We ran MACE-MPA-0 (machine-learned potential) on Ga2 In2 Se1 Te3 (space group Pmm2) and found that its volume of the unit cell is 219.5 Å³ and its number of formula units Z is 1.